DFT results

At the r²SCAN level, hexagonal MgRu$_{6}$P$_{4}$ [P-6m2, hexagonal] shows an energy above hull of 0.0 meV/atom, a cohesive energy of 5.43 eV/atom, a states at Fermi level of 0.39 per eV per atom, an unenhanced Sommerfeld coefficient of 10.1 mJ/(mol K²) and a density of 8.40 g/cm³.
At the r²SCAN level, hexagonal LaMgAl$_{4}$ [P6/mmm, hexagonal] shows an energy above hull of 2 meV/atom, a cohesive energy of 3.66 eV/atom, a states at Fermi level of 0.39 per eV per atom, an unenhanced Sommerfeld coefficient of 5.46 mJ/(mol K²) and a density of 3.52 g/cm³.
According to r²SCAN, tetragonal NiRhIrPt [P4mm, tetragonal] has an energy above hull of 35 meV/atom, a cohesive energy of 5.77 eV/atom, a states at Fermi level of 0.92 per eV per atom, an unenhanced Sommerfeld coefficient of 8.68 mJ/(mol K²), a density of 16.9 g/cm³ and a formation energy with spin-orbit coupling of -0.047 eV/atom.
According to r²SCAN, Ca2YPt [P4mm] has an energy above hull of 97 meV/atom, a cohesive energy of 4.09 eV/atom, a states at Fermi level of 0.62 per eV per atom, an unenhanced Sommerfeld coefficient of 5.80 mJ/(mol K²), a density of 4.96 g/cm³ and a formation energy with spin-orbit coupling of -0.581 eV/atom.
According to r²SCAN, Y3Co2Al7 [R-3m] has an energy above hull of 54 meV/atom, a cohesive energy of 4.41 eV/atom, a states at Fermi level of 0.58 per eV per atom, an unenhanced Sommerfeld coefficient of 16.3 mJ/(mol K²) and a density of 4.39 g/cm³.
According to r²SCAN, Sr2AgAuP2 [P-6m2] has an energy above hull of 2 meV/atom, a cohesive energy of 3.74 eV/atom, a states at Fermi level of 0.011 per eV per atom, an unenhanced Sommerfeld coefficient of 0.18 mJ/(mol K²), a density of 6.46 g/cm³ and a formation energy with spin-orbit coupling of -0.973 eV/atom.
According to r²SCAN, orthorhombic ZrV$_{5}$Mo$_{6}$ [Immm, orthorhombic] has an energy above hull of 91 meV/atom, a cohesive energy of 5.28 eV/atom, a states at Fermi level of 0.80 per eV per atom, an unenhanced Sommerfeld coefficient of 22.6 mJ/(mol K²) and a density of 8.54 g/cm³.
According to r²SCAN, Sc2Pt4GaSn [Amm2] has an energy above hull of 47 meV/atom, a cohesive energy of 5.63 eV/atom, a states at Fermi level of 0.33 per eV per atom, an unenhanced Sommerfeld coefficient of 6.24 mJ/(mol K²), a density of 12.48 g/cm³ and a formation energy with spin-orbit coupling of -0.992 eV/atom.
At the r²SCAN level, orthorhombic Sc$_{3}$Mg$_{13}$ [Amm2, orthorhombic] shows an energy above hull of 10 meV/atom, a cohesive energy of 2.16 eV/atom, a states at Fermi level of 0.66 per eV per atom, an unenhanced Sommerfeld coefficient of 25.0 mJ/(mol K²) and a density of 2.05 g/cm³.
According to r2SCAN+rVV10, monoclinic Cs$_{3}$SnSb$_{3}$ [Cm, monoclinic] has an energy above hull of 28 meV/atom, a cohesive energy of 2.55 eV/atom, a states at Fermi level of 0.02 per eV per atom, an unenhanced Sommerfeld coefficient of 0.35 mJ/(mol K²), a density of 4.77 g/cm³ and a formation energy with spin-orbit coupling of -0.525 eV/atom.
At the r2SCAN+rVV10 level, monoclinic Co$_{2}$SnTa$_{4}$Se$_{12}$ [C2/m, monoclinic] shows an energy above hull of 25 meV/atom, a cohesive energy of 4.89 eV/atom, a states at Fermi level of 0.10 per eV per atom, an unenhanced Sommerfeld coefficient of 4.4 mJ/(mol K²), a density of 7.46 g/cm³ and a formation energy with spin-orbit coupling of -0.716 eV/atom.
According to r²SCAN, Ba4SrPd2 [Ima2] has an energy above hull of 74 meV/atom, a cohesive energy of 2.92 eV/atom, a states at Fermi level of 0.67 per eV per atom, an unenhanced Sommerfeld coefficient of 11.06 mJ/(mol K²) and a density of 4.44 g/cm³.
According to r²SCAN, La5Sb [Cmmm] has an energy above hull of 112 meV/atom, a cohesive energy of 4.13 eV/atom, a states at Fermi level of 1.14 per eV per atom, an unenhanced Sommerfeld coefficient of 16.14 mJ/(mol K²), a density of 6.69 g/cm³ and a formation energy with spin-orbit coupling of -0.428 eV/atom.
According to r²SCAN, monoclinic Nb$_{2}$V$_{3}$As$_{2}$ [C2/m, monoclinic] has an energy above hull of 85 meV/atom, a cohesive energy of 5.15 eV/atom, a states at Fermi level of 0.59 per eV per atom, an unenhanced Sommerfeld coefficient of 9.66 mJ/(mol K²) and a density of 7.61 g/cm³.
At the r2SCAN+U level, tetragonal PbFe$_{2}$PaO$_{8}$ [I-4m2, tetragonal] shows an energy above hull of 181 meV/atom, a states at Fermi level of 0.37 per eV per atom, an unenhanced Sommerfeld coefficient of 10.4 mJ/(mol K²), a density of 7.10 g/cm³ and a formation energy with spin-orbit coupling of -1.937 eV/atom.
At the r²SCAN level, NiRhIr2 [I-4m2] shows an energy above hull of 17 meV/atom, a cohesive energy of 6.09 eV/atom, a states at Fermi level of 1.09 per eV per atom, an unenhanced Sommerfeld coefficient of 10.28 mJ/(mol K²), a density of 17.09 g/cm³ and a formation energy with spin-orbit coupling of -0.017 eV/atom.
According to r²SCAN, tetragonal Hf$_{4}$ZrC$_{4}$ [I4/m, tetragonal] has an energy above hull of 28 meV/atom, a cohesive energy of 7.83 eV/atom, a states at Fermi level of 0.21 per eV per atom, an unenhanced Sommerfeld coefficient of 4.50 mJ/(mol K²), a density of 11.21 g/cm³ and a formation energy with spin-orbit coupling of -0.984 eV/atom.
According to r²SCAN, rhombohedral Hf$_{3}$ZrMn$_{8}$ [R3m, rhombohedral] has an energy above hull of 37 meV/atom, a cohesive energy of 4.37 eV/atom, a states at Fermi level of 0.61 per eV per atom, an unenhanced Sommerfeld coefficient of 17.3 mJ/(mol K²), a density of 9.26 g/cm³ and a formation energy with spin-orbit coupling of -0.152 eV/atom.
At the r²SCAN level, orthorhombic BaAgZn$_{2}$Ga [Imm2, orthorhombic] shows an energy above hull of 57 meV/atom, a cohesive energy of 2.41 eV/atom, a states at Fermi level of 0.39 per eV per atom, an unenhanced Sommerfeld coefficient of 4.55 mJ/(mol K²) and a density of 6.55 g/cm³.
According to r²SCAN, cubic CaCo$_{4}$Sb$_{12}$ [Im-3, cubic] has an energy above hull of 56 meV/atom, a cohesive energy of 3.23 eV/atom, a states at Fermi level of 0.39 per eV per atom, an unenhanced Sommerfeld coefficient of 15.6 mJ/(mol K²), a density of 7.53 g/cm³ and a formation energy with spin-orbit coupling of -0.192 eV/atom.
According to r²SCAN, BaPt5Ge3 [Cmcm] has an energy above hull of 0.0 meV/atom, a cohesive energy of 5.36 eV/atom, a states at Fermi level of 0.38 per eV per atom, an unenhanced Sommerfeld coefficient of 8.01 mJ/(mol K²), a density of 13.01 g/cm³ and a formation energy with spin-orbit coupling of -0.652 eV/atom.
According to r²SCAN, orthorhombic HoAlGe [Cmcm, orthorhombic] has an energy above hull of 0.0 meV/atom, a states at Fermi level of 0.25 per eV per atom, an unenhanced Sommerfeld coefficient of 1.77 mJ/(mol K²) and a density of 7.37 g/cm³.
According to r²SCAN, tetragonal Sc$_{4}$Ir$_{5}$Al [P4/mmm, tetragonal] has an energy above hull of 23 meV/atom, a cohesive energy of 6.62 eV/atom, a states at Fermi level of 0.16 per eV per atom, an unenhanced Sommerfeld coefficient of 3.8 mJ/(mol K²), a density of 12.18 g/cm³ and a formation energy with spin-orbit coupling of -1.068 eV/atom.
At the r²SCAN level, orthorhombic BaIn$_{4}$Ga [Cmcm, orthorhombic] shows an energy above hull of 101 meV/atom, a cohesive energy of 2.74 eV/atom, a states at Fermi level of 0.43 per eV per atom, an unenhanced Sommerfeld coefficient of 6.12 mJ/(mol K²) and a density of 6.60 g/cm³.